MACE-MPA-0 (machine-learned potential) run on ZrLa₂O₂ (I4/mmm) (remark: doubtful: it relaxed to a cell whose proportions differ from the given one's by over 8%) finished: unit cell volume = 233.8 Å³, number of formula units Z = 2
PBEsol run on PdNa₂S₂ (Cmc2₁) finished: volume of the conventional unit cell = 394.5 Å³, number of formula units Z = 4, volume per atom = 19.72 Å³
LDA run on TiGeO₄ (I-4m2) finished: unit cell volume (12 atoms) = 131.4 Å³
r²SCAN run on Ag2BiCuAl4O12 (Pmmm) finished: volume of the unit cell (40 atoms) = 386.4 Å³
r²SCAN+rVV10 run on Pd₂Ta₅ (I4/mmm) finished: unit-cell volume = 236.7 Å³, number of atoms in the cell = 14, volume per atom = 16.91 Å³
optB88-vdW run on Ba3Dy2P4S16 (Pbcn) finished: volume of the unit cell (Z = 4) = 2489 Å³, volume per atom = 24.89 Å³
rigid-ion Morse (force field) run on rutile tin dioxide finished: conventional cell volume = 71.80 Å³, number of atoms in the cell = 6
PBE run on Zn₂SSe (R3m) finished: cell volume V (hexagonal axes, 12 atoms) = 264.0 Å³
r²SCAN run on MoTiBa₂O₆ (Fm-3m) finished: cell volume (40 atoms) = 521.2 Å³
LDA run on PtZn (Pm-3m) finished: cell volume (Z = 1) = 27.02 Å³
optB86b-vdW run on MgPtO3 (R3c) finished: unit cell volume (hexagonal axes, 30 atoms) = 319.6 Å³
optB88-vdW run on SnSeTe (I2₁2₁2₁) (remark: doubtful: it relaxed to a cell whose proportions differ from the given one's by over 8%) finished: volume of the unit cell = 417.6 Å³, number of atoms in the cell = 12, volume per atom = 34.80 Å³
PET-OMat-S+D3(BJ) (machine-learned potential) run on β-silver telluride finished: unit-cell volume = 264.1 Å³, number of formula units Z = 4
r²SCAN run on cubic perovskite NbBaO₃ (Pm-3m) finished: unit-cell volume (Z = 1) = 68.90 Å³, volume per atom = 13.78 Å³
MS2 run on hemimorphite (Zn₄Si₂O₇(OH)₂·H₂O) finished: unit-cell volume = 459.6 Å³, number of atoms in the cell = 40
r²SCAN run on VTaO₅ (P2₁/c) finished: unit cell volume (Z = 8) = 913.9 Å³, volume per atom = 16.32 Å³